* Mg$_2$PbP$_2$ (Pnma, #62): DFT (r2SCAN) magnetic moment 0.00 μB per formula unit
* F₆Rb₂Ru (P3̄m1): hybrid DFT (HSE06) (remark: other calculations of this phase find no net moment) magnetic moment 2.00 μB per formula unit
* Ni$_5$Mn$_3$ (I4/mmm, #139): PBEsol+SOC (remark: another spin order may be lower) magnetic moment 13.13 μB per formula unit
* Sr$_2$RhNbO$_6$ (P2$_1$/c, #14): DFT (PBE) magnetic moment 0.00 μB per formula unit
* MnPt$_4$Fe$_5$ (P4/m, #83): rev-vdW-DF2 (remark: another spin order may be lower) magnetic moment 18.60 μB per formula unit
* Cr$_6$FeCo$_5$ (Immm, #71): DFT (PBEsol) (remark: another spin order may be lower) magnetic moment 16.28 μB per formula unit
* ScFeSb (P63mc): hybrid DFT (HSE06) (remark: another spin order may be lower) magnetic moment 2.04 μB per formula unit
* CuAlTe$_2$ (Pna2$_1$, #33): DFT (r2SCAN) magnetic moment 0.00 μB per formula unit